First-principles data

[r2SCAN+U] FeVMoO7 (space group P-1), at 300 K: phonon frequency below which 90% of the heat is carried for a grain size of 100 nm = 340 cm^-1
[r2SCAN] CuTi2O5 (space group C2/c), at 600 K: phonon frequency below which 50% of the heat is carried for a grain size of 100 nm = 98 cm^-1, phonon frequency below which 90% of the heat is carried for a grain size of 100 nm = 453 cm^-1
[r2SCAN+U] Bi2NiMnO6 (space group C2/c), at 300 K: phonon frequency below which 50% of the heat is carried for a grain size of 100 nm = 59 cm^-1, phonon frequency below which 90% of the heat is carried for a grain size of 100 nm = 232 cm^-1
[r2SCAN+rVV10] InAlSeS2 (space group Cmc21, orthorhombic), temperature: 300 K: phonon frequency below which 50% of the heat is carried for a grain size of 100 nm = 55 cm^-1, phonon frequency below which 90% of the heat is carried for a grain size of 100 nm = 149 cm^-1
[r2SCAN+rVV10] RbBiS2 (space group R-3m), at 300 K: phonon frequency below which 50% of the heat is carried for a grain size of 100 nm = 55 cm^-1, phonon frequency below which 90% of the heat is carried for a grain size of 100 nm = 134 cm^-1
[r2SCAN] Y2TeO6 (space group P21/c, monoclinic), temperature: 600 K: phonon frequency below which 50% of the heat is carried for a grain size of 100 nm = 66 cm^-1, phonon frequency below which 90% of the heat is carried for a grain size of 100 nm = 386 cm^-1
[r2SCAN] LaHf2F11 (space group Ibam), at 300 K: phonon frequency below which 50% of the heat is carried for a grain size of 100 nm = 65 cm^-1, phonon frequency below which 90% of the heat is carried for a grain size of 100 nm = 264 cm^-1
[r2SCAN] CaRu2O6 (space group Pnma, orthorhombic), temperature: 600 K: phonon frequency below which 50% of the heat is carried for a grain size of 100 nm = 89 cm^-1, phonon frequency below which 90% of the heat is carried for a grain size of 100 nm = 295 cm^-1
[r2SCAN] zirconium tetrafluoride (space group P-1, triclinic), temperature: 300 K: phonon frequency below which 50% of the heat is carried for a grain size of 100 nm = 75 cm^-1, phonon frequency below which 90% of the heat is carried for a grain size of 100 nm = 274 cm^-1
[r2SCAN] hexagonal YGaO3 (space group P63cm, hexagonal), temperature: 600 K: phonon frequency below which 50% of the heat is carried for a grain size of 100 nm = 79 cm^-1, phonon frequency below which 90% of the heat is carried for a grain size of 100 nm = 185 cm^-1
[r2SCAN] Ca2CuCoN2 (space group Pmmm, orthorhombic), temperature: 600 K: phonon frequency below which 50% of the heat is carried for a grain size of 100 nm = 137 cm^-1, phonon frequency below which 90% of the heat is carried for a grain size of 100 nm = 300 cm^-1
[r2SCAN+rVV10] Ca2Al2Se5 (space group P-3m1), at 600 K: phonon frequency below which 50% of the heat is carried for a grain size of 100 nm = 70 cm^-1, phonon frequency below which 90% of the heat is carried for a grain size of 100 nm = 124 cm^-1
[r2SCAN+rVV10] Ca2Ga2O2Se3 (space group P-3m1, trigonal), temperature: 600 K: phonon frequency below which 50% of the heat is carried for a grain size of 100 nm = 69 cm^-1, phonon frequency below which 90% of the heat is carried for a grain size of 100 nm = 148 cm^-1
[r2SCAN+U] Ca2MnFeO5 (space group Pnma), at 300 K: phonon frequency below which 50% of the heat is carried for a grain size of 100 nm = 83 cm^-1, phonon frequency below which 90% of the heat is carried for a grain size of 100 nm = 300 cm^-1
[r2SCAN] terbium metaborate (space group Pbcn, orthorhombic), temperature: 300 K: phonon frequency below which 50% of the heat is carried for a grain size of 100 nm = 94 cm^-1, phonon frequency below which 90% of the heat is carried for a grain size of 100 nm = 618 cm^-1
[r2SCAN] Sr4NF5 (space group Immm), at 300 K: phonon frequency below which 50% of the heat is carried for a grain size of 100 nm = 75 cm^-1, phonon frequency below which 90% of the heat is carried for a grain size of 100 nm = 199 cm^-1